Compound & Symmetry & Theory & Remark & Result \\
\hline
SrCrO$_{4}$ (strontium chromate) & I4$_{1}$/amd & PBE & - & unit cell volume (24 atoms) 383.0 Å³; volume per atom 15.96 Å³ \\
ScInAl2N4 & P4mm & SevenNet-l3i5+D3(BJ) (machine-learned potential) & - & unit cell volume 82.55 Å³; number of formula units Z 1; volume per atom 10.32 Å³ \\
Tb2AgSi3 & Fmmm & r2SCAN & - & unit cell volume (48 atoms) 954.2 Å³ \\
TaYGe & P4/nmm & PET-MAD-S 1.6 (machine-learned potential) & - & unit cell volume 127.8 Å³; number of atoms in the cell 6 \\
CuTiZr$_{2}$ & P4/mmm & r2SCAN & - & unit cell volume (Z = 1) 74.92 Å³ \\
PbGe$_{4}$Se$_{5}$ & Immm & SevenNet-l3i5 (machine-learned potential) & - & unit cell volume (20 atoms) 487.6 Å³ \\
FePtMn6 & Cmcm & PBEsol & doubtful & unit cell volume 363.2 Å³; number of atoms in the cell 32; volume per atom 11.35 Å³ \\
SrBaIrO4 & I4mm & SevenNet-0 (machine-learned potential) & - & unit cell volume 211.6 Å³; number of formula units Z 2; volume per atom 15.12 Å³ \\